palladium contact on GaN, Pd(001)/GaN(0001), with zinc on the gallium site at the interface, at a coverage of 0.71 × 10¹⁴ atoms cm⁻² by r²SCAN (remark: the reference site may not be converged; an idealized interface; this method failed its lab check on Si and Ge) -> segregation energy (from the interior of GaN) -0.71 eV
tetragonal ordered Mg0.5Cd0.5GeAs2 (I-4) by r2SCAN+rVV10 with HSE06 band edges -> p type limit above valence band 0.05 eV, n type limit below conduction band -0.13 eV
orthorhombic InLa3S6 (Cmc21) by r2SCAN+rVV10 -> bulk over shear modulus 2.51, longitudinal sound speed 4.58 km/s, transverse sound speed 2.34 km/s, mean sound speed 2.62 km/s, Debye temperature 261 K, minimum lattice thermal conductivity 0.58 W/(m K)
MgZr3N (Pm-3m), (111) surface by r2SCAN+rVV10 -> work function 4.31 eV
MgHgO2 (C2/c) by r²SCAN -> highest phonon frequency 708 cm-1, highest longitudinal phonon frequency at gamma 699 cm-1, mean phonon frequency 307 cm-1, Debye temperature of the mean phonon frequency 590 K, widest phonon gap 76 cm-1, zero point energy 57.2 meV/atom
cubic SrTiO3 (Pm-3m), Ru on Sr's site by DD-RSH-CAM (remark: further charges may be stable; The perfect crystal gains by a distortion that a defect or a carrier set off in the larger supercell, so it is probably unstable at 0 K, and these numbers are for the undistorted form) -> zero phonon line (electron capture at charge +2) 2.30 eV, relaxation energy (electron capture at charge +2) 1.02 eV, mean phonon energy (electron capture at charge +2) 74 meV, classical barrier to nonradiative capture (electron capture at charge +2) 0.40 eV, emission peak if radiative (electron capture at charge +2) 1.28 eV, emission width at 300 K (electron capture at charge +2) 0.69 eV
orthorhombic ThSiH (Cmcm) by r²SCAN -> interband ε2 (0.5 eV) 44, interband ε2 (0.75 eV) 31, interband ε2 (1 eV) 25, interband ε2 (1.25 eV) 27, interband ε2 (1.5 eV) 22, interband ε2 (2 eV) 11
tetragonal CuMnSrGe2 (001) (I-4m2), half a layer of Sr termination above Ge by r²SCAN -> tensile surface stress averaged over directions 0.5 N/m
trigonal CuSrNaF6 (P312) by r²SCAN -> net moment 0.00 μB per atom
orthorhombic CoHfSi (Pnma) by TASK -> density of states within about 0.4 eV of the Fermi level 0.617 states/eV per atom
rhombohedral Fe17Er2C3 (R-3m) by r²SCAN -> mean Bader basin volume (Er) 14.6 Å³, mean Bader basin volume (Fe) 12.4 Å³, mean Bader basin volume (C) 10.6 Å³
hexagonal WCoLa3O6S3 (P63/m), S-on-O antisite, growth conditions giving the lowest defect formation energy by r2SCAN with HSE06 band edges -> formation energy with Fermi level in mid gap 1.69 eV